First-principles data

Formula  Space group  Method  Remark  Result
monoclinic MgHf4O9  C2/m, no. 12  DFT-r2SCAN  -  M_tot per f.u. 0.00 μ_B
Pa2Rh6B  P-3m1  DFT-r2SCAN  -  magnetic moment per formula unit 0.00 μB
cubic PtAl3  Pm-3n, no. 223  DFT-PBE  -  net moment 0.00 μB/formula unit
tetragonal Ba2CrSi2O8  P4bm, no. 100  DFT-PBE  another spin order may be lower  total spin moment 2.00 μB/formula unit
rhombohedral KBa3Bi2In2O12  R-3m, no. 166  DFT-r2SCAN  the magnetic order is undecided  magnetic moment 1.04 μB/formula unit
cubic MnIrSn  F-43m, no. 216  DFT (LDA)  in its own antiferromagnetic order  total magnetic moment 0.00 μB per formula unit
monoclinic Na2CaO2  C2/c, no. 15  DFT-r2SCAN  -  total spin moment 0.00 μB per formula unit
rhombohedral Ba2FeGa  R3m, no. 160  DFT-HSE06  -  magnetic moment 0.00 μB per formula unit